Simulation summary

r²SCAN+U predicts that rhombohedral GaCrF6 (space group R-3) (at a temperature of 600 K) has a median phonon mean free path for heat conduction of 13 nm, a median group velocity of heat-carrying phonons of 3.4 km/s and a median lifetime of heat-carrying phonons of 3.5 ps.
r2SCAN gives Co3Ir (space group P63/mmc) an elastic stiffness C11 of 369 GPa, an elastic stiffness C12 of 227 GPa, an elastic stiffness C13 of 148 GPa, an elastic stiffness C33 of 437 GPa and an elastic stiffness C44 of 81.1 GPa.
r²SCAN+U+rVV10 gives orthorhombic Na3MoO4 (space group Pmn2_1) (remark: without scattering by spins) a κ_ph,a (300 K, r2SCAN+U BTE) of 2.87 W/(m K), a lattice thermal conductivity along the b axis at 300 K (BTE, r2SCAN+U) of 1.90 W/(m K), a κ_L along c at 300 K (r2SCAN+U, phonon BTE) of 4.13 W/(m K), an average κ_L at 300 K without isotope scattering (r2SCAN+U, phonon BTE) of 2.98 W/(m K) and a phonon thermal conductivity κ_ph in the direction where it is highest, from the Boltzmann equation with r2SCAN+U at 300 K of 4.13 W/(m K).
r²SCAN+rVV10 predicts that amorphous Zr67Si33 oxynitride with 22% N (remark: a learned potential made the glass; this method failed its lab check; its conductivities tend to be low) has a vibrational thermal conductivity at 100 K in the Allen–Feldman model of 0.436 W/(m K), a vibrational thermal conductivity at 150 K in the Allen–Feldman model of 0.615 W/(m K), a vibrational thermal conductivity at 200 K in the Allen–Feldman model of 0.743 W/(m K), a vibrational thermal conductivity at 250 K in the Allen–Feldman model of 0.835 W/(m K), a vibrational thermal conductivity at 400 K in the Allen–Feldman model of 0.987 W/(m K) and a vibrational thermal conductivity at 500 K in the Allen–Feldman model of 1.04 W/(m K).
r2SCAN predicts that orthorhombic Y2ZrO5 (space group Cmc2_1) has a magnetization M of 0.0 μ_B/atom.
r2SCAN predicts that orthorhombic Sr2CuAg3 (space group Fmmm) has a free-carrier plasma energy without interband screening of 4.91 eV, a smallest eigenvalue of the unscreened plasma frequency tensor of 4.18 eV, an energy of the lowest plasmon mode of 7.18 eV, a −ε_1/ε_2 at 633 nm of 0.57, a solar absorptance at zero transmittance of 36 % and a visible light transmission (VLT) through a 10 nm film of 38 %.
r2SCAN gives trigonal SrY2S3 (space group P-3m1) a bulk modulus of 80 GPa.
PBEsol gives wurtz-stannite Ag2ZnSiS4 (+2% equibiaxial strain in (001)) an atomic volume of 21 Å³/atom.
r²SCAN with spin–orbit coupling gives rhombohedral MgAl4VO8 (space group R3m) an orbital magnetic moment of vanadium with spins along c of -0.020 μ_B and an orbital contribution to the V magnetic moment with spins oriented along the a axis of -0.021 μ_B.
HSE06 predicts that Ti_i in La0.4O0.6 glass (mean value for the sites sampled) (remark: this method failed its lab check; a learned potential made the glass) has an ε(0/2+) − E_v of 4.08 eV and an E_c − ε(0/2+) of 0.70 eV.
r²SCAN shifted to the HSE06 gap gives monoclinic CaEu2(BO3)2 (space group C2/m) a computed absorption edge offset above E_g of 0.15 eV, an energy at which direct absorption first reaches 10 per micrometre of 3.34 eV, a direct-transition absorption coefficient α(589 nm) of 0.00 per μm and a theoretical maximum power conversion efficiency of a 0.5 μm thick solar cell from direct absorption of 15.8 %.
PBEsol gives tetragonal ScNb2Si2 (space group P4/mbm) a lowest zone-centre optic mode frequency (negative when imaginary) of 159.3 1/cm, a basal-plane resistivity due to electron-phonon scattering at 300 K of 44.78 μΩ·cm, a phonon contribution to the c-axis resistivity at 300 K of 7.402 μΩ·cm, a total EPC strength λ of 0.168 and an electronic mean free path ℓ at 300 K of 11.16 nm.
r2SCAN gives orthorhombic YbWO4 (space group Pbcn) a ρ of 8.79 g/cm³, a ΔE vs. competing phases of 12 meV atom⁻¹ and a cohesive energy of the solid of 6.42 eV atom⁻¹.
r2SCAN predicts that monoclinic AgRhPuO6 (space group C2/c) has a site-resolved magnetic moment (Ag) of 0.05 μ_B and a site-resolved magnetic moment (Pu) of 1.32 μ_B.
r²SCAN+rVV10 predicts that Cs3Ag3Sb2 (space group R-3m) has an elastic stiffness C11 of 30.1 GPa, an elastic stiffness C12 of 13.6 GPa, an elastic stiffness C13 of 13.8 GPa, an elastic stiffness C33 of 37.7 GPa, an elastic stiffness C44 of 9.2 GPa and an elastic stiffness C14 of -4.9 GPa.
r2SCAN predicts that rhombohedral Ca3Pt8Ag (space group R3m) has an elastic stiffness C11 of 255 GPa, an elastic stiffness C12 of 110 GPa, an elastic stiffness C13 of 98.8 GPa, an elastic stiffness C33 of 266 GPa, an elastic stiffness C44 of 60.1 GPa and an elastic stiffness C14 of -13.8 GPa.